trigonal CsLaS<sub>2</sub>O<sub>8</sub> in P-3m1 | HSE06 | volume of the unit cell (12 atoms) 242.3 Å³ | volume per atom 20.19 Å³
triclinic Nb<sub>3</sub>VO<sub>10</sub> in P1 | r2SCAN | volume of the unit cell (14 atoms) 189.0 Å³ | volume per atom 13.50 Å³
rhombohedral Sc<sub>3</sub>Ge<sub>2</sub> in R-3 | r2SCAN | unit-cell volume (hexagonal axes, 45 atoms) 941.4 Å³ | volume per atom 20.92 Å³
MoCo7 in Pmmm | SevenNet-0 (machine-learned potential) | cell volume V (Z = 1) 91.11 Å³
orthorhombic Ag<sub>2</sub>GeS<sub>3</sub> in Cmc2<sub>1</sub> | r2SCAN | cell volume 535.3 Å³ | number of atoms in the cell 24 | volume per atom 22.31 Å³
monoclinic CdZnS<sub>2</sub> in Cm | PBEsol | volume of the conventional unit cell 351.0 Å³ | number of formula units Z 4 | volume per atom 21.94 Å³
cubic ZrPd<sub>3</sub> in Pm-3m | SCAN | conventional cell volume 63.21 Å³ | number of formula units Z 1
B2 GdCd | PET-OMat-S (machine-learned potential) | cell volume 54.39 Å³ | number of atoms in the cell 2
monoclinic OsSe<sub>6</sub> in P2<sub>1</sub>/c | r2SCAN+rVV10 | cell volume V (14 atoms) 340.2 Å³
SrAg4P2 in R-3m | LDA | unit-cell volume (hexagonal axes, Z = 3) 389.8 Å³
fluorite-type PtGa2 in Fm-3m | PBEsol | cell volume V 208.3 Å³ | number of formula units Z 4
tetragonal Ti<sub>2</sub>PtAu in P4/mmm | RPBE | volume of the conventional unit cell 66.48 Å³ | number of atoms in the cell 4
rhombohedral Ba<sub>2</sub>Rh<sub>2</sub>Zn in R-3m | r2SCAN+SOC | unit cell volume (hexagonal axes, Z = 3) 497.4 Å³
orthorhombic Pd<sub>3</sub>Ga<sub>2</sub>Al<sub>8</sub> in Cmmm | r2SCAN | cell volume V (26 atoms) 435.5 Å³ | volume per atom 16.75 Å³
SnZn3Se4 in P4/mmm | PBE | conventional cell volume 172.3 Å³ | number of formula units Z 1 | volume per atom 21.54 Å³
ZnAlON in R3m | r2SCAN | unit cell volume (hexagonal axes, 12 atoms) 131.4 Å³ | volume per atom 10.95 Å³
tetragonal Pb<sub>3</sub>SnS<sub>4</sub> in P4/mmm | LDA | volume of the unit cell 193.4 Å³ | number of atoms in the cell 8
HfSiGe2 in R3m | PBE | volume of the conventional unit cell (hexagonal axes) 303.9 Å³ | number of atoms in the cell 12 | volume per atom 25.33 Å³
monoclinic Bi<sub>5</sub>GeS<sub>5</sub> in C2/m | PBEsol | unit cell volume (Z = 2) 576.2 Å³ | volume per atom 26.19 Å³
Sr2YScAg4Zn4 in C2/m | HISS | unit cell volume (Z = 2) 565.8 Å³ | volume per atom 23.58 Å³
orthorhombic TiW<sub>2</sub>Co in Imm2 | HSE06 | conventional cell volume 118.6 Å³ | number of atoms in the cell 8
NiHg2S in R3m | r2SCAN | cell volume (hexagonal axes) 250.6 Å³ | number of atoms in the cell 12
orthorhombic TaW<sub>3</sub>Si<sub>8</sub> in Pmmm | PBE | unit cell volume 167.2 Å³ | number of formula units Z 1
1T-Gd<sub>2</sub>CCl<sub>2</sub> in P-3m1 | r2SCAN+D3(BJ) | unit cell volume (5 atoms) 112.1 Å³